Simulation summary

Crystal & Symmetry & System & Theory & Remark & Result \\
\hline
C11H12O5S & P-1 & - & r2SCAN+rVV10 & - & C24 -11.6 GPa; C25 1.0 GPa; C26 -2.2 GPa; C34 -0.5 GPa; C35 -3.3 GPa; C36 0.8 GPa \\
RbDyO2 & R-3m & - & r²SCAN & - & elastic shear modulus 52.9 GPa; E-modulus 133 GPa; ν 0.25; crystallographic density Dx 6.82 g/cm^3; bulk modulus (K) 88.7 GPa; universal anisotropic index 0.81 \\
Nb2WO8 & Cm & reaction: anode_Li & the RPA on a reaction (on r2SCAN's orbitals, with some energies from r2SCAN) & from its rivals & V_avg (RPA, vs. Li, lower cutoff 0.05 V) 1.34 V \\
CaPd6Bi2 & P-3m1 & - & r²SCAN & - & ωp 4.84 eV; root mean square (RMS) electron velocity on the Fermi surface 5.93 ×10⁵ m/s; product of electrical resistivity ρ and carrier mean free path λ 12.8 ×10⁻¹⁶ Ω m²; lowest plasma frequency ωp 4.14 eV; maximum plasma frequency 5.15 eV; resistivity × MFP along the best axis 11.1 ×10⁻¹⁶ Ω m² \\